Computed values

## Hf3W2Tc4Zn (P4/mmm)
a learned potential, quasi-harmonic to first order, at constant pressure, without any electrons' part, on a structure that the potential relaxed and DFT didn't results
MLIP-predicted specific heat at constant pressure at 300 K: 238 J/(mol K)

## cubic La3Te4 (#220)
a learned potential, quasi-harmonic to first order, at constant pressure, on a structure that the potential relaxed and DFT didn't results
MLIP-predicted specific heat at constant pressure at 300 K: 175.7 J/(mol K)

## LaScO3 (Pnma)
a learned potential, quasi-harmonic to first order, at constant pressure, without any electrons' part, on a structure that the potential relaxed and DFT didn't results
MLIP-predicted specific heat at constant pressure at 300 K: 101.0 J/(mol K)

## orthorhombic SrRh2O4 (#62)
a learned potential, quasi-harmonic to first order, at constant pressure, without any electrons' part, on a structure that the potential relaxed and DFT didn't results
MLIP-predicted specific heat at constant pressure at 300 K: 131.6 J/(mol K)

## hexagonal HfSi2 (#180)
a learned potential, quasi-harmonic to first order, at constant pressure, on a structure that the potential relaxed and DFT didn't results
MLIP-predicted specific heat at constant pressure at 300 K: 69.0 J/(mol K)
experimental value: HfSi2 (Cmcm): heat capacity 66.53 J/(mol K) (298.15 K)

## monoclinic BiPtRhIrO6 (#10)
a learned potential, quasi-harmonic to first order, at constant pressure, without any electrons' part, on a structure that the potential relaxed and DFT didn't results
MLIP-predicted specific heat at constant pressure at 300 K: 187 J/(mol K)

## cubic NbO (#221)
a learned potential, quasi-harmonic to first order, at constant pressure, without any electrons' part, on a structure that the potential relaxed and DFT didn't results
MLIP-predicted specific heat at constant pressure at 300 K: 39.6 J/(mol K)
experimental value: heat capacity 9.86 cal/(mol K) (298 K)

## Ba4Hf3O10 (I4/mmm)
a learned potential, quasi-harmonic to first order, at constant pressure, without any electrons' part, on a structure that the potential relaxed and DFT didn't results
MLIP-predicted specific heat at constant pressure at 300 K: 359 J/(mol K)